Simulation summary

With r2SCAN+U+rVV10, we obtain for ThCu2RbCl8 in P-1, No. 2 a total magnetic moment per atom of 0.00 μ_B/atom.
Calculations on AuTi6C4 in Cmcm, No. 63 with r²SCAN yield an ε″ (interband, 0.5 eV) of 55, an ε″ (interband, 0.75 eV) of 46, an ε″ (interband, 1 eV) of 38, an ε″ (interband, 1.25 eV) of 21, an ε″ (interband, 1.5 eV) of 16 and an ε″ (interband, 2 eV) of 15.